{"formula": "tetragonal Ca5Ge3O", "sg": "I4/mcm, No. 140", "xc": "HSE06", "computed band gap [eV]": 0.1}
{"formula": "monoclinic DyPm2Li3S6", "sg": "C2/m, No. 12", "xc": "r2SCAN", "remark": "4f levels left out", "computed band gap [eV]": 2.2}
{"formula": "monoclinic ZnAsF5", "sg": "C2/c, No. 15", "xc": "HSE06", "computed band gap [eV]": 6.5}
{"formula": "triclinic NbKCsSeS2", "sg": "P-1, No. 2", "xc": "HSE06", "computed band gap [eV]": 1.8}
{"formula": "rhombohedral Ga3Rh4Zr", "sg": "R-3m, No. 166", "case": "+2% biaxial strain in (0001), no Poisson relaxation", "xc": "PBEsol", "computed band gap [eV]": 0.0}
{"formula": "hexagonal Al3NiLa3Ge2", "sg": "P-62m, No. 189", "xc": "PBEsol+DMFT", "computed band gap [eV]": 0.0}
{"formula": "Pb3Bi2Se2S4", "sg": "R-3m", "xc": "HSE06", "computed band gap [eV]": 0.9}
{"formula": "orthorhombic Rh2Ge (100) surface", "sg": "Pnma, No. 62", "case": "10.8 Å thick film", "xc": "HISS", "computed band gap [eV]": 0.0}